crystal & symmetry & system & method & remark & result \\
\hline
Pd-Au-Ga compound PdAuGa4 & P4/mmm, No. 123 & - & r²SCAN & - & imaginary part of the dielectric constant due to interband transitions at 3 eV 15; imaginary part of the dielectric constant due to interband transitions at 5 eV 3.9 \\
lanthanum nickel phosphide (LaNiP2) & I-4m2, No. 119 & - & r²SCAN & - & shortest Ni–P distance 2.30 Å; closest P–P contact distance 2.30 Å; shortest La–Ni distance 3.03 Å \\
radium zinc hydride (RaZnH4) & Pnma, No. 62 & - & HSE & - & theoretical Eg 4.22 eV \\
Mn2Ga2Se5 & P-3m1 & - & r²SCAN+rVV10 & - & theoretical Eg 0.16 eV \\
Ag2HgGeSe2S2 & C2, No. 5 & - & HSE & - & theoretical Eg (direct) 1.22 eV; theoretical band gap including spin-orbit coupling 1.16 eV \\
tantalum niobium carbide (TaNb4C5) & Immm, No. 71 & (105) face & the study of adsorption in BEEF-vdW (on RPBE's structures) & - & BEEF-vdW error estimate for E_ads(H) 0.15 eV; BEEF-vdW error estimate for E_ads(N) 0.19 eV; BEEF-vdW ensemble standard deviation of E_ads(H) − E_ads(N) 0.20 eV \\
Mg2HfIn & P4/mmm & - & r²SCAN & - & mean ε2 over 800–2500 nm (interband only, no Drude term) 25 \\
potassium vanadium oxide (K3V5O14) & P31m, No. 157 & hole carriers & r²SCAN with spin–orbit coupling & - & peak thermoelectric power factor per relaxation time at room temperature 16 ×10¹⁰ W/(m K² s); peak thermoelectric power factor per relaxation time at 600 K 20 ×10¹⁰ W/(m K² s); peak thermoelectric power factor per relaxation time at 900 K 21 ×10¹⁰ W/(m K² s) \\
amorphous Sb53Ge10Ga7Se30 & - & - & r²SCAN with HSE06's shift & a learned potential made the glass & index of refraction (n) for 1550 nm light 4.901 \\
Cu4AuZn8 & I4/mmm & - & r²SCAN & - & cell volume per atom 13.7 Å³/atom \\
lithium vanadium telluride (LiVTe2) & P63/mmc, No. 194 & - & PET-OMAD-S (machine-learned potential) & - & lowest zone-center optical phonon frequency (negative if imaginary) 36.28 cm^-1 \\
Mg3S2Se & Immm, No. 71 & - & GGA-PBEsol & - & lowest zone-center optical phonon frequency (negative if imaginary) 120.9 cm^-1; average electronic part of the relative permittivity 5.851; orientationally averaged refractive index in the long-wavelength limit 2.419 \\
MgZnI3Br & P1, No. 1 & - & rVV10 & - & density 4.076 g/cm³; average nearest-neighbor distance ⟨dNN⟩ 2.589 Å; cell length a 5.768 Å; unit-cell edge length b 6.673 Å; lattice constant c 7.269 Å; mean bond length between the Mg site and its 4 nearest neighbours 2.710 Å \\
petedunnite (CaZnSi2O6) & C2/c & self-trapped electron & r²SCAN & no self-trapped carrier was found & self-trapping energy 0.00 eV \\
lanthanum tungsten oxide (La2WO6) & P212121, No. 19 & - & r²SCAN & - & modulus of rigidity (G) 47.2 GPa; Young's modulus of elasticity 125 GPa; Poisson's coefficient ν 0.32; density 6.92 g/cm³; modulus of hydrostatic compression 119 GPa; elastic anisotropy (universal index) 0.07 \\
orthorhombic-I HfO2 & Pbca & electrons & HSE06 with spin–orbit coupling & - & thermopower S with 1e+18 carriers/cm³ at 600 K -717 μV/K; thermopower S with 1e+19 carriers/cm³ at 600 K -519 μV/K; thermopower S with 1e+20 carriers/cm³ at 600 K -321 μV/K; thermopower S with 1e+21 carriers/cm³ at 600 K -135 μV/K \\